MACE-MPA-0 (machine-learned potential) gives the (100) InK₃Br₄ surface (#139) (slab thickness = 9.8 Å) a γ_surf of 0.09 J/m^2. r²SCAN predicts that the (2-1-12) surface of SrSnTeO6 (P312) has a γ_surf of 1.08 J/m^2. r²SCAN+rVV10 gives the (011) surface of K2ReOCl5 (Pnma) (ending in KCl over Cl and O) a γ_surf of 0.18 J/m^2. r²SCAN gives the (112̄0) NaBC surface (#194) (slab thickness = 4.2 Å) a γ_surf of 1.78 J/m^2. r²SCAN+rVV10 predicts that the (001) CsI₂ surface (#139) has a γ_surf of 0.13 J/m^2. r²SCAN predicts that the (010) Ru₃Ti₂Sc surface (#65) has a γ_surf of 2.43 J/m^2. r²SCAN predicts that the (010) ScY₃S₆ surface (#58) has a γ_surf of 0.84 J/m^2. r²SCAN+rVV10 gives the (21̄1̄3) Sn₇BaS₈ surface (#146) a γ_surf of 0.44 J/m^2. WC predicts that the (100) surface of Au7CuAl2 (I4/mmm) (8.3 Å film) (remark: doubtful: it includes the strain energy of another functional's geometry) has a γ_surf of 1.25 J/m^2. r²SCAN predicts that the (010) surface of ZnGa5TiN7 (Cm) has a γ_surf of 1.95 J/m^2. r²SCAN+rVV10 gives the (100) TlRb₂P₇ surface (#9) (remark: may be polar) a γ_surf of 0.35 J/m^2. GGA-PBEsol predicts that the (100) V₃Si₂ surface (#127) (slab thickness = 9.5 Å) has a γ_surf of 2.83 J/m^2. r²SCAN+rVV10 predicts that the (001) HfBaSe₃ surface (#62) has a γ_surf of 0.66 J/m^2. r²SCAN predicts that the (101̄2) TiRb₂Si₃O₉ surface (#176) (terminated by O (out of SiO), with O (out of RbO), O, Rb (out of RbO), O, Si, Si (out of SiO) and Rb beneath) has a γ_surf of 0.94 J/m^2. r²SCAN gives the (011) Nb₂MgO₄ surface (#57) (terminated by a half-occupied layer of Nb, with 2 O beneath) a γ_surf of 2.05 J/m^2. r²SCAN predicts that the (011̄5) Y₄P₃ surface (#166) has a γ_surf of 0.97 J/m^2.